Within MACE-MPA-0 (machine-learned potential), Fe5PtPdNi (Amm2) is found to have a conventional cell volume of 206.9 Å³ and a number of formula units Z of 2.

Li2In2SiSe6 (Cc) was studied in LDA, where its volume of the unit cell equals 1046 Å³ and its number of atoms in the cell equals 44.

V2CrMn3 (R-3m) was studied in HSE06, where its unit cell volume (hexagonal axes) equals 206.6 Å³ and its number of formula units Z equals 3.

AgCl3 (R-3m) was studied in r2SCAN+rVV10, where its conventional cell volume (hexagonal axes, 12 atoms) equals 304.0 Å³.